First-principles data

Compound, Symmetry, Theory, Absorption of a small sphere in water (400 to 700 nm) [μm²/μm³], Absorption of a small sphere in water (700 to 1350 nm) [μm²/μm³]
Zr5Ru6Al, "Immm, #71", r²SCAN, 8.8, 3.7
RaAsF, "Cmcm, #63", r2SCAN+rVV10, 12, 4.1
YAuGeTe3, "Cmcm, #63", r2SCAN+rVV10, 7.6, 1.4